Computed values

Pd2InTe in #187; hybrid DFT (HSE06); unit cell volume: 82.08 Å³; number of atoms in the cell: 4; volume per atom: 20.52 Å³
AuCu2S2 in #139; vdW-DF; unit cell volume (10 atoms): 189.0 Å³